First-principles data

compound; space group; system; functional; remark; result
WMoTe4; #31; -; HSE06+D3(BJ); doubtful: the cell's symmetry or starting geometry may have kept it from a lower structure; energy of mixing from MoTe2 and WTe2 in the P21/m structure 0.405 meV/atom
TcBaLi2Cl8; #2; -; r²SCAN+rVV10; -; distance to the next valence band of its spin 0.23 eV
Cr3Hf2Si; #194; Hf-site Zr (Zr_Hf), site fraction 1/12; HSE06; doubtful: it includes the strain energy of another functional's geometry; substitution energy 0.09 eV
arsenic triselenide; #2; -; r²SCAN+rVV10; -; "layer spacing in the crystal 5.03 Å; shortest contact between layers 3.43 Å"
Pd3NiTi2ZrAs4; #6; -; r2SCAN; -; formation energy -0.78 eV/atom
RhNiLa2; #38; -; r2SCAN; -; "mean Bader basin volume (La) 23.1 Å³; mean Bader basin volume (Ni) 21.3 Å³; mean Bader basin volume (Rh) 25.4 Å³"
MgAl2Se4; R-3m; -; r²SCAN+rVV10; -; "mean phonon frequency (Mg) 236 cm-1; mean phonon frequency (Al) 302 cm-1; mean phonon frequency (Se) 146 cm-1"
Pd0.254Al0.746; #225; configurationally random alloy; r2SCAN; -; formation energy -0.41 eV/atom
Cu2CaO3; #59; inner-shell 1s electrons of O atoms; HSE06; -; binding energy from the valence band top 527.07 eV
CrWNb2; #123; -; r2SCAN; -; "interband ε2 (0.5 eV) 64; interband ε2 (0.75 eV) 44; interband ε2 (1 eV) 38; interband ε2 (1.25 eV) 34; interband ε2 (1.5 eV) 28; interband ε2 (2 eV) 23"
Sr2MnGaS5; P1; -; r2SCAN; -; "energy above hull 53 meV/atom; cohesive energy 4.27 eV/atom; density 3.77 g/cm³"
TaFrN2; #122; -; r2SCAN; -; formation energy -1.08 eV/atom
Co contact to BP(001); -; -; r²SCAN with HSE06 band edges; "this method failed a lab check: a barrier's change between two contacts on one III–V crystal; this method failed a lab check: a barrier's change between two nitrides or other such compounds on Si or Ge"; "electron barrier 1.16 eV; hole barrier 0.79 eV"
ScTm2K3Se6; #12; -; r²SCAN+rVV10 shifted to the HSE06 gap; 4f levels left out; "onset of direct absorption at 1 per μm 3.34 eV; computed onset above band gap 0.77 eV; onset of direct absorption at 10 per μm 3.48 eV; direct absorption at 589 nm 0.00 per μm; efficiency of an ideal solar cell 0.5 μm thick by direct absorption 1.6 %"
GdKSe4; #125; -; r²SCAN+rVV10; -; "electrons per atom (filled shells, K 3p) 6.0; band centre from the valence band top (filled shells, K 3p) -14.11 eV; electrons per atom (filled shells, Gd 5d) 1.9; electrons per atom (filled shells, Gd 4f) 7.1; band centre from the valence band top (filled shells, Gd 4f) -5.32 eV; electrons per atom (filled shells, Se 4p) 4.5"
CrHf5Sb2; #140; -; r2SCAN; -; volume 20.8 Å³/atom